{"compound": "P-4m2 InGaAs2(001) [zincblende (100)] on F-43m CdSe(100), fit 4", "method": "r2SCAN+rVV10", "closest atomic contact across the interface [Å]": 2.59}